[r²SCAN] TiBaPoO₆ (space group P3̄1c): ΔE(VB1–VB2) = 0.00 eV
[r2SCAN+rVV10] Sn₃SrS₄ (space group Pm): ΔE(VB1–VB2) = 0.41 eV
[r2SCAN+rVV10] urea (CH4ON2) (space group P-421m): ΔE(VB1–VB2) = 0.52 eV
[r²SCAN] Bi2MgHfO6 (space group P21/c): ΔE(VB1–VB2) = 0.00 eV
[r2SCAN+rVV10] Cu₂SrCs₂Cl₆ (space group C2/m): ΔE(VB1–VB2) = 0.00 eV
[r2SCAN+rVV10] ZrSc₂Cs₂Te₆ (space group C2/m): ΔE(VB1–VB2) = 0.00 eV
[r²SCAN] CaYCuTeS2 (space group Cmcm): ΔE(VB1–VB2) = 0.21 eV
[r²SCAN] CdSb-type ZnSb: ΔE(VB1–VB2) = 0.00 eV
[r2SCAN+rVV10] Pb2GeS4 (space group P21/c): ΔE(VB1–VB2) = 0.14 eV
[r²SCAN] Li₄ICl₃ (space group Pmn2₁): ΔE(VB1–VB2) = 0.00 eV
[r²SCAN] hexagonal Ga2S3 (space group P61): ΔE(VB1–VB2) = 0.17 eV
[r2SCAN+rVV10] C₁₀H₆Cl₃NO₂S (space group P1̄): ΔE(VB1–VB2) = 0.00 eV